DFT results

r²SCAN run on Na2Nd2PtO6 (No. 5) finished: volume of the conventional unit cell (44 atoms) = 570.7 Å³
r²SCAN run on InGe3N3 (No. 6) finished: cell volume (Z = 11) = 1201 Å³
GGA-PBEsol run on Ta4SiSe8 (No. 216) finished: unit cell volume (Z = 4) = 1093 Å³, volume per atom = 21.01 Å³
HSE run on Mn3Ga2Al (Cmmm) (remark: doubtful) finished: conventional cell volume (Z = 2) = 193.1 Å³
r²SCAN run on PbVF6 (No. 2) finished: cell volume (8 atoms) = 120.3 Å³, volume per atom = 15.04 Å³
r²SCAN run on Cs2Y2S3Te (P3m1) finished: unit-cell volume = 251.5 Å³, number of formula units Z = 1
r2SCAN+rVV10 run on BaAl2SnS6 (No. 15) finished: unit-cell volume = 944.4 Å³, number of atoms in the cell = 40, volume per atom = 23.61 Å³
GGA-PBEsol run on CdZnSn2O6 (No. 146) finished: conventional cell volume (hexagonal axes, 30 atoms) = 362.9 Å³, volume per atom = 12.10 Å³